Calculations on FeSi-type ruthenium monosilicide with PET-OMAD-S (machine-learned potential) yield a unit cell volume (Z = 4) of 103.0 Å³ and a volume per atom of 12.88 Å³.

Calculations on CuAlTe2 (space group I-42d) with DFT (PBE) yield a unit-cell volume (Z = 4) of 449.1 Å³ and a volume per atom of 28.07 Å³.

Calculations on Al2Ni2Ti (space group #160) with EAM (force field) yield a conventional cell volume (hexagonal axes, Z = 3) of 221.9 Å³ and a volume per atom of 14.79 Å³.

Calculations on HfZrSe2Te2 (space group P-6m2) with r2SCAN+rVV10 yield a unit cell volume of 169.7 Å³, a number of formula units Z of 1 and a volume per atom of 28.28 Å³.